{"compound": "InS₃Sb", "space_group": "#36", "method": "r²SCAN+D3(BJ)", "unit cell volume [Å³]": 474.0, "number of formula units Z": 4}
{"compound": "Al₃La", "space_group": "#59", "method": "PET-OMat-S (machine-learned potential)", "unit-cell volume [Å³]": 177.3, "number of formula units Z": 2}
{"compound": "LiInI4", "space_group": "P21/c", "method": "r²SCAN+rVV10", "conventional cell volume [Å³]": 907.0, "number of formula units Z": 4}
{"compound": "CeMg₂Ni", "space_group": "#63", "method": "r2SCAN meta-GGA", "unit-cell volume [Å³]": 344.5, "number of formula units Z": 4, "volume per atom [Å³]": 21.53}
{"compound": "Cu₂GeSe₃", "space_group": "#9", "method": "DFT (PBEsol)", "unit cell volume (24 atoms) [Å³]": 510.7}
{"compound": "Sb", "space_group": "#65", "method": "r2SCAN meta-GGA", "volume of the unit cell [Å³]": 58.86, "number of atoms in the cell": 2, "volume per atom [Å³]": 29.43}
{"compound": "As₂CdIn₂P₂Si", "space_group": "#42", "method": "r²SCAN+rVV10", "conventional cell volume (32 atoms) [Å³]": 783.8}
{"compound": "As₂H₄KNa", "space_group": "#5", "method": "r²SCAN+rVV10", "cell volume [Å³]": 291.4, "number of formula units Z": 2}
{"compound": "K2NiF4-type Ca2SiO4", "space_group": "I4/mmm", "method": "DFT (PBEsol)", "conventional cell volume (Z = 2) [Å³]": 147.8}
{"compound": "Sr2TiSnO6", "space_group": "I4/m", "method": "DFT (PBEsol)", "unit cell volume [Å³]": 249.9, "number of formula units Z": 2}
{"compound": "Al₃Zr₄", "space_group": "#191", "method": "DFT (PBE)", "volume of the conventional unit cell (Z = 1) [Å³]": 138.7}
{"compound": "Ga₄Li₂PtRh", "space_group": "#166", "method": "r2SCAN meta-GGA", "volume of the unit cell (hexagonal axes) [Å³]": 333.2, "number of formula units Z": 3, "volume per atom [Å³]": 13.88}
{"compound": "Be6TeO5", "space_group": "P31m", "method": "DFT (PBEsol)", "conventional cell volume (12 atoms) [Å³]": 107.7, "volume per atom [Å³]": 8.973}
{"compound": "InNbS₂", "space_group": "#187", "method": "r²SCAN+rVV10", "cell volume V (4 atoms) [Å³]": 81.68}
{"compound": "Br₂Cl₄Cs₂Mn", "space_group": "#139", "method": "r²SCAN+U+rVV10", "cell volume V (18 atoms) [Å³]": 538.9}
{"compound": "Al₃AsN₂", "space_group": "#119", "method": "HISS", "unit cell volume (Z = 2) [Å³]": 161.3}